{"formula": "Tl2ICl", "sg": "Amm2", "xc": "rVV10", "conventional cell volume [Å³]": 286.4, "number of formula units Z": 2, "volume per atom [Å³]": 35.80}
{"formula": "NiCoRuSi6", "sg": "Imm2", "xc": "RPBE", "conventional cell volume (18 atoms) [Å³]": 253.1}
{"formula": "YLiNaCl5", "sg": "C2/c", "xc": "r2SCAN+rVV10", "conventional cell volume [Å³]": 828.2, "number of formula units Z": 4}
{"formula": "SnPtTm", "sg": "P-62m", "xc": "r2SCAN meta-GGA", "conventional cell volume (9 atoms) [Å³]": 188.7}
{"formula": "Na2Sb2O3Se", "sg": "Imm2", "xc": "MACE-MPA-0 (machine-learned potential)", "conventional cell volume (Z = 2) [Å³]": 323.6}
{"formula": "Ti2PbCaO6", "sg": "Pmm2", "xc": "DFT (PBEsol)", "conventional cell volume (Z = 1) [Å³]": 126.7}
{"formula": "tetradymite-type Sb2SeTe2", "xc": "PBE+D3(BJ)", "conventional cell volume (hexagonal axes) [Å³]": 445.2, "number of formula units Z": 3}
{"formula": "Zn3CaO4", "sg": "P-4m2", "xc": "DFT-LDA", "conventional cell volume [Å³]": 98.94, "number of formula units Z": 1}
{"formula": "CdHgI4", "sg": "P-4m2", "xc": "DFT-LDA", "conventional cell volume [Å³]": 212.5, "number of formula units Z": 1}
{"formula": "Cr3V3Ge2", "sg": "R32", "xc": "MACE-MPA-0 (machine-learned potential)", "conventional cell volume (hexagonal axes, Z = 3) [Å³]": 303.7}
{"formula": "SnZnCu2Se2Te2", "sg": "Fmm2", "xc": "r2SCAN meta-GGA", "conventional cell volume [Å³]": 826.7, "number of atoms in the cell": 32, "volume per atom [Å³]": 25.83}
{"formula": "FeSi-type RhGe", "xc": "DFT (PBEsol)", "conventional cell volume [Å³]": 115.0, "number of atoms in the cell": 8, "volume per atom [Å³]": 14.37}
{"formula": "PtCoO2", "sg": "R-3m", "xc": "r2SCAN meta-GGA", "conventional cell volume (hexagonal axes, 12 atoms) [Å³]": 122.7, "volume per atom [Å³]": 10.23}
{"formula": "V2WC", "sg": "Cmcm", "xc": "MACE-MPA-0 (machine-learned potential)", "conventional cell volume (Z = 4) [Å³]": 184.1, "volume per atom [Å³]": 11.50}
{"formula": "AlGa2P3", "sg": "C222", "xc": "r2SCAN meta-GGA", "conventional cell volume (Z = 4) [Å³]": 488.7, "volume per atom [Å³]": 20.36}
{"formula": "CdMgBaAs2", "sg": "I-4m2", "xc": "r2SCAN meta-GGA", "conventional cell volume [Å³]": 262.0, "number of atoms in the cell": 10, "volume per atom [Å³]": 26.20}